{"compound": "K₂NaAlP₂", "space_group": "Ibam", "system": "site: K", "method": "r²SCAN+U ΔSCF estimate, scaled to measurement", "estimated position of the lowest-energy 4f–5d absorption of divalent europium [eV]": 2.58}